Calculated properties

- ordered Ga₀.₅In₀.₅As in F-43m: PBEsol unit cell volume (64 atoms) 1631 Å³
- Cs1 K1 S1 in F-43m: MS2 unit cell volume (12 atoms) 479.1 Å³
- La3 P2 Te1 in Immm: HSE06 unit cell volume (Z = 2) 353.9 Å³
- ordered HgTe₀.₇₅S₀.₂₅ in P-43m: Stillinger-Weber (force field) unit cell volume (8 atoms) 250.8 Å³, volume per atom 31.35 Å³
- Rh2S3 in R-3c: MACE-MPA-0 (machine-learned potential) cell volume V (hexagonal axes, 30 atoms) 506.4 Å³
- Tl2ReCl2Br4 in C2/m: r²SCAN+rVV10 (remark: not the ground state) unit cell volume (Z = 2) 512.9 Å³, volume per atom 28.50 Å³
- C14 GdRu₂: vdW-DF2 unit-cell volume (Z = 4) 234.4 Å³, volume per atom 19.53 Å³
- Mg1 Mn1 Sn1 in P4/nmm: r2SCAN unit cell volume (6 atoms) 125.7 Å³, volume per atom 20.95 Å³